{"compound": "LiNi3O4", "space_group": "I4_1", "method": "r2SCAN+U", "volumetric mass density [g/cm^3]": 5.82, "E_compound − E_competing phases [meV/atom]": 24}
{"compound": "Ba4Fe4O11", "space_group": "P1", "method": "DFT-HSE06", "theoretical min. direct gap [eV]": 1.89, "theoretical SOC-corrected band gap [eV]": 1.84}
{"compound": "LaCuZnP2", "space_group": "P3m1", "method": "DFT-HSE06", "theoretical band gap Eg [eV]": 0.49}
{"compound": "ScMnCoB2", "space_group": "I-4m2", "method": "DFT-r2SCAN", "largest on-site spin moment (sphere-integrated) [Bohr magnetons]": 2.40}
{"compound": "Ag3InGa2Se6", "space_group": "I-4", "system": "Se vacancy, site 8g at 0.23 0.26 0.12, in the growth that favours it most", "method": "r2SCAN+rVV10 with HSE06 band edges", "remark": "further charges may be stable", "formation energy for EF in the middle of the band gap [eV]": 1.55}
{"compound": "CoPtSe4", "space_group": "P2/m", "method": "r2SCAN+rVV10", "average volume per atom [Å³/atom]": 19.0}
{"compound": "cesium silver bismuth bromide double perovskite", "system": "(001) plane strained biaxially by +1%", "method": "DFT-HSE06", "theoretical band gap Eg [eV]": 2.18, "measured": "unstrained Cs2AgBiBr6 (double perovskite, Fm-3m): band gap 1.95 eV (single crystal, indirect)"}
{"compound": "MgSi2O5", "space_group": "Ima2", "method": "DFT-r2SCAN", "average volume per atom [Å³/atom]": 12.1}
{"compound": "Pd(100) on AlSb(100)", "method": "r2SCAN+rVV10", "remark": "this method failed a lab check: work of separation", "separation work [J m-2]": 3.64}
{"compound": "Ca5Sn2As6", "space_group": "Pbam", "system": "Va_Sn defect", "method": "DFT-HSE06", "(+2/0) defect level above the top of the valence band [eV]": 0.42, "(+2/0) defect level below the bottom of the conduction band [eV]": 0.38, "(0/−2) defect level above the top of the valence band [eV]": 0.71, "(0/−2) defect level below the bottom of the conduction band [eV]": 0.09}
{"compound": "ZnV4GaC2", "space_group": "P-6m2", "method": "DFT-HSE06", "DOS near EF (about ±0.2 eV) [states/eV per atom]": 0.339}
{"compound": "C10H15Br2Cl3O", "space_group": "P2_1", "method": "r2SCAN+rVV10", "theoretical band gap Eg [eV]": 4.27}